First-principles data

TixZr1−xS2 (x = 0.256) [P-3m1], substitutionally disordered alloy | r2SCAN+rVV10 | enthalpy of mixing: 14.7 meV per atom | regular solution parameter Ω: 0.232 eV per shared site | density: 3.64 g/cm³ | unit-cell volume increase over the Vegard value: 0.3 %
Al(111) on SrO(001) (rock salt structure) | r2SCAN+rVV10 (remark: this method failed its lab check) | work of separation: 0.93 J m⁻² | metal–substrate work of adhesion Wa (not exceeding 2σ_metal): 0.93 J m⁻² | wetting angle θ: 96 °
Au1 Co8 Hf3 [P3m1] | DFT-r2SCAN | V/N: 13.4 Å³ per atom
Ge1 Si1 Sn2 [C2], +1.2% [100] uniaxial strain | DFT-PBEsol | lowest optical phonon frequency at Γ (imaginary shown as negative): 50.67 cm⁻¹
Ba3In2Ga2Ge4 [P-3m1] | DFT-r2SCAN | Ba 5p electron count per atom (filled states): 5.9 | DOS-weighted average of E − EF over occupied Ba 5p states: -13.96 eV | In 5s electron count per atom (filled states): 1.0 | DOS-weighted average of E − EF over occupied In 5s states: -6.31 eV | In 5p electron count per atom (filled states): 1.9 | DOS-weighted average of E − EF over occupied In 5p states: -4.25 eV
In4PSb3 [P3m1] | mBEEF | computed band gap: 0.00 eV
C1 Na3 Ni1 O7 P1 [P2_1/m], 300 K | r2SCAN+U | cubic anharmonicity of the forces at classical thermal amplitudes as a percentage of the harmonic term: 15
Ca1 P7 [P2_1/c], electron carriers | HSE06 + spin-orbit coupling | S (600 K, doping 1e+18 cm⁻³): -595 μV K⁻¹ | S (600 K, doping 1e+19 cm⁻³): -398 μV K⁻¹ | S (600 K, doping 1e+20 cm⁻³): -210 μV K⁻¹ | S (600 K, doping 1e+21 cm⁻³): -76 μV K⁻¹
GeSi3 [P-4m2], holes | r2SCAN + spin-orbit coupling (remark: The undoped crystal's own electrons and holes change the coefficient by 10 μV/K or more up to 10¹⁸ per cm³ at 600 K and up to 10¹⁹ at 900 K, and the second set's often at heavier doping and lower temperature too. Those values hang on the gap, and on giving electrons and holes the same relaxation time. r2SCAN usually makes a gap too narrow. HSE06 gives these bands a gap of 0.89 eV) | maximum PF/τ at 300 K: 13 ×10¹⁰ W/(m K² s) | maximum PF/τ at 600 K: 39 ×10¹⁰ W/(m K² s) | maximum PF/τ at 900 K: 70 ×10¹⁰ W/(m K² s)
As1 Pt1 Y1 [P6_3/mmc], hafnium-for-yttrium substitution (Hf_Y) (site 1 of 2), substituted fraction x = 1/12 | r2SCAN+SOC | DOS within ~0.4 eV of EF: 0.265 states/eV per atom
Co2 Ge2 S1 Te3 [R3m] | DFT-r2SCAN | density: 6.276 g/cm³ | mean nearest-neighbour distance: 2.487 angstrom | lattice parameter a: 3.724 angstrom | mean radius of the first coordination shell around the cobalt site: 2.422 angstrom
Au1 H4 Rb1 [C2/c] | DFT-r2SCAN | elastic stiffness C44: 7.6 GPa | elastic stiffness C55: 6.7 GPa | elastic stiffness C66: 6.7 GPa | elastic stiffness C15: -2.2 GPa | elastic stiffness C25: 2.0 GPa | elastic stiffness C35: 0.2 GPa
Cr1 Ir6 Ti1 [P-6m2] | SevenNet-0 (machine-learned potential) | formation enthalpy: -0.48 eV atom⁻¹
Cu1 Ir1 Ru1 [P4/nmm], (1 0 0)-oriented surface, film thickness 10.7 Å | DFT-r2SCAN | computed band gap: 0.00 eV
Co1 Fe2 Ga5 [P4/mmm], double counting: fixed, bands: pbesol, kelvin: 600 | PBEsol+DMFT at 600 K with a fixed double counting, paramagnetic | computed paramagnetic-phase band gap from dynamical mean-field theory: 0.0 eV | correlation-induced mass enhancement calculated with DMFT: 2.42 | linear specific-heat coefficient γ (DMFT, per f.u.): 51.7 mJ/(mol K²) | maximum persistent local magnetic moment along one axis in the paramagnetic state (DMFT): 1.14 μ_B | maximum instantaneous local moment along a single axis (DMFT): 2.02 μ_B
Mo1 Pt2 W1 [Cmmm] | DFT (LDA) | DOS within ~0.2 eV of EF: 0.786 states/eV per atom | mean Fermi velocity ⟨vF⟩: 3.973 10⁵ m/s
Ir3 Rh1 Si4 Sr2 [P-4m2] | DFT-r2SCAN | real part of the dielectric function at 633 nm: -5.9 | imaginary part of the dielectric constant at a wavelength of 633 nm: 12
Co6 Pd1 Y12 [Im-3] | DFT-r2SCAN | DOS(EF): 0.80 per eV per atom
Cu2 Ge1 K2 S4 [P2/c], electron carriers | r2SCAN + spin-orbit coupling | maximum PF/τ at 300 K: 4.9 ×10¹⁰ W/(m K² s) | maximum PF/τ at 600 K: 8.7 ×10¹⁰ W/(m K² s) | maximum PF/τ at 900 K: 12 ×10¹⁰ W/(m K² s)
Sr2UO5 [P21/c] | r2SCAN + spin-orbit coupling | spin-orbit-induced spin splitting in the valence band: 0.00 meV | VB spin-splitting coefficient α: 0.00 eV Å | conduction band spin-splitting energy: 0.00 meV | spin-splitting strength α in the conduction band: 0.00 eV Å
Hf4 Nb1 S8 Te2 [P3m1], +2% [11-20] uniaxial strain | r2SCAN+SOC | DOS within ~0.4 eV of EF: 0.292 states/eV per atom
Si1 Te1 Zr1 [P4/nmm] | r2SCAN+rVV10 | average linear thermal expansion coefficient at 300 K: 12.9 ppm/°C | direction-averaged linear thermal expansivity at 300 K from a full quasi-harmonic calculation: 14.3 ppm/°C | electronic component αe of the coefficient of thermal expansion: 0.3 ppm/°C | thermodynamic Gruneisen parameter (300 K): 0.80 | thermal pressure slope αV·KT at 300 K: 1.4 MPa/K | ZPE-induced relative change in equilibrium volume: 0.46 % of volume
Ge4 La3 Ni2 Rh2 [Immm] | DFT-r2SCAN | Fermi-level DOS projected onto La 5d orbitals (per eV per La atom): 0.55 | Fermi-level DOS projected onto La 4f orbitals (per eV per La atom): 0.090 | Fermi-level DOS projected onto Ni 3d orbitals (per eV per Ni atom): 0.70 | Fermi-level DOS projected onto Rh 4d orbitals (per eV per Rh atom): 0.53 | Fermi-level DOS projected onto Ge 4s orbitals (per eV per Ge atom): 0.030 | Fermi-level DOS projected onto Ge 4p orbitals (per eV per Ge atom): 0.51
Al4 Sr3 [Immm] | DFT-r2SCAN | 400–700 nm absorption cross section per volume of a sphere in water in the small-particle limit: 24 μm²/μm³ | 700–1350 nm absorption cross section per volume of a sphere in water in the small-particle limit: 6.2 μm²/μm³